Calculated properties

FeCr₂Ti₃P₆O₂₄ (P1, No. 1) / r2SCAN+U shifted to the HSE06 gap / theoretical energy difference ΔE (absorption onset minus band gap): 0.01 eV / direct-transition absorption onset at α = 10 × 10⁴ cm⁻¹: 3.91 eV / direct contribution to the absorption coefficient at 589 nm: 0.36 per μm / photovoltaic efficiency limit of a 0.5 μm film from direct optical transitions: 23.9 %
Ti2Au2In (P4/mbm) / r2SCAN / volume-normalized absorption cross section of a small nanosphere in water (400–700 nm): 15 μm²/μm³ / volume-normalized absorption cross section of a small nanosphere in water (700–1350 nm): 4.3 μm²/μm³
PbAgTlF₆ (P4₂nm, No. 102) / r2SCAN / number of electrons in occupied 6s states per Tl atom: 0.7 / normalized first moment of the occupied Tl 6s projected density of states about the VBM: -6.63 eV / number of electrons in occupied 6p states per Tl atom: 0.5 / normalized first moment of the occupied Tl 6p projected density of states about the VBM: -4.60 eV / number of electrons in occupied 4d states per Ag atom: 9.9 / normalized first moment of the occupied Ag 4d projected density of states about the VBM: -0.75 eV
Y4As3Te (Pmmm) / r2SCAN+rVV10 / ε_1 at 633 nm: 8.9 / imaginary part of the dielectric function at 633 nm: 5.8